DFT results

Task: estimate the r2SCAN+U result for scheelite-type NaCeMo2O8 (I-4).
Answer: distance to the next valence band of its spin 2.63 eV and distance to the valence top of the other spin 2.64 eV

Task: estimate the r²SCAN result for CaZn2Ga2 (I4/mmm).
Answer: nearest neighbours (Ga–Ga) 2.48 Å, nearest neighbours (Zn–Ga) 2.54 Å and nearest neighbours (Ca–Ga) 3.21 Å

Task: estimate the r²SCAN result for Y2Ag3Al5 (Ibam).
Answer: states at the Fermi level per eV per atom of its element (Y 4d) 0.75, states at the Fermi level per eV per atom of its element (Ag 4d) 0.058 and states at the Fermi level per eV per atom of its element (Al 3p) 0.28

Task: estimate the r²SCAN result for the 12R-Cs2NaAlF6 (10-11) surface (terminated by 0.5 F (out of 3 F), with F beneath, from the bulk band edges).
Answer: surface electron affinity -0.28 eV

Q: What does r2SCAN+rVV10 give for SrSe3 (P-421m)?
A: The volume is 25.8 Å³/atom.

Task: estimate the r²SCAN result for ordered Ta0.5Nb0.5W0.5Mo0.5 (F-43m) (+0.75% uniaxial strain along [001]).
Answer: density 13.70 g/cm³, mean distance to the nearest neighbour 2.794 Å, shortest distance from Ta to its first shell of neighbours 2.794 Å, longest distance from Ta to its first shell of neighbours 2.794 Å and mean transverse strain -0.240 %
As measured, unstrained Ta0.5Nb0.5W0.5Mo0.5 (bcc, Im-3m) has a density of 13.7 g/cm³.

Q: What does r²SCAN give for MnCrN2 (I-42d)?
A: The reflectance (450 nm) is 47 %, the reflectance (550 nm) is 50 %, the reflectance (633 nm) is 47 % and the reflectance (650 nm) is 46 %.

Task: estimate the r²SCAN result for Na2MgCl4 (Pbam) (at 300 K).
Answer: median free path (heat carriers) 3.9 nm, median speed (heat carriers) 2.3 km/s and median lifetime (heat carriers) 1.8 ps

Task: estimate the r²SCAN result for Rh2As (Fm-3m).
Answer: plasma frequency 6.34 eV, rms Fermi velocity 8.32 ×10⁵ m/s and resistivity times mean free path 10.3 ×10⁻¹⁶ Ω m²

Q: What does r²SCAN give for Sc4HfZr (C2/c)?
A: The states at the Fermi level per eV per atom of its element (Sc 3d) is 0.82, the states at the Fermi level per eV per atom of its element (Hf 5d) is 0.86 and the states at the Fermi level per eV per atom of its element (Zr 4d) is 0.85.

Task: estimate the r²SCAN result for the Y2In (0001) surface (P63/mmc) (Y-terminated, with Y2In2 beneath).
Answer: tensile surface stress averaged over directions 0.9 N/m

Task: estimate the r²SCAN result for ordered HfSi0.25Ge0.75 (Pm-3m).
Answer: density of states within about 0.4 eV of the Fermi level 0.231 states/eV per atom, shear modulus (Hill average) 54.36 GPa, Young's modulus (Hill average) 142.3 GPa, energy of mixing from HfSi and HfGe in the Fm-3m structure 1.225 meV/atom, Poisson's ratio (Hill average) 0.309 and longitudinal speed of sound in a polycrystal 4.397 km/s

Task: estimate the r2SCAN+rVV10 result for LiFeSe2 (Cm).
Answer: shear modulus 12 GPa and Young's modulus 32 GPa

Q: What does SevenNet-l3i5 (machine-learned potential) give for La4CoBi2 (Cmmm) (remark: doubtful: it relaxed to a cell whose proportions differ from the given one's by over 8%)?
A: The formation energy is -0.64 eV/atom.

Q: What does r²SCAN give for Mn2CrGeS6 (R3) (at 300 K) (remark: metallic, and in good metals electrons carry most of the heat; the lattice part leaves out scattering by electrons, so may be too high)?
A: The lattice thermal conductivity (a) is 3.3 W/(m K), the lattice thermal conductivity (b) is 3.3 W/(m K) and the lattice thermal conductivity (c) is 3.3 W/(m K).

Q: What does r2SCAN+rVV10 give for TlCuSe (P4/nmm)?
A: The electrons per atom (filled shells, Tl 6s) is 1.8, the band centre from the valence band top (filled shells, Tl 6s) is -5.75 eV, the electrons per atom (filled shells, Tl 6p) is 1.1, the electrons per atom (filled shells, Cu 3d) is 9.8, the band centre from the valence band top (filled shells, Cu 3d) is -2.42 eV and the electrons per atom (filled shells, Se 4p) is 4.7.

Q: What does HISS give for Rb2SrPb2Se4 (C2/m)?
A: The calculated band gap is 1.79 eV.

Q: What does HSE give for Ca-vacancy-assisted migration of Ca-site Cd in CaF2 (Fm-3m) (fluorite-type, 2- charge state)?
A: The migration barrier (in all three dimensions) is 2.05 eV and the top of the highest hop in which the guest moves is 1.77 eV.

Task: estimate the r²SCAN result for Co5Ni (P-62m).
Answer: largest atomic moment 1.91 μB, magnetisation 1.74 T, size of the spin polarisation at Fermi level 69 % and lead of parallel spins over the best other order 145 meV per magnetic atom

Q: What does r²SCAN give for La2CdB10O19 (C2)?
A: The electrons per atom (filled shells, La 5d) is 1.1, the band centre from the valence band top (filled shells, La 5d) is -2.72 eV, the electrons per atom (filled shells, La 4f) is 0.2, the band centre from the valence band top (filled shells, La 4f) is -1.75 eV, the electrons per atom (filled shells, Cd 4d) is 10 and the band centre from the valence band top (filled shells, Cd 4d) is -5.79 eV.

Q: What does r²SCAN give for Sr2LaMg9 (R-3m)?
A: The bulk modulus is 32 GPa.

Q: What does r2SCAN+rVV10 give for trigonal BaMg2Bi2(10-11) with a monoclinic Sb2AsS2(20-1) overlayer?
A: The work of separation is 0.54 J/m² and the shortest distance across is 2.62 Å.

Task: estimate the r2SCAN+U result for double perovskite Bi2FeCrO6.
Answer: net magnetic moment 0.20 μB/atom

Task: estimate the r²SCAN result for Ru2SbTe3 (Pm).
Answer: field gradient Vzz (Sb) 26.0 ×10²¹ V/m², field gradient's asymmetry (Sb) 0.97, quadrupole coupling size (Sb) 341 MHz and highest NQR line (Sb) 90.8 MHz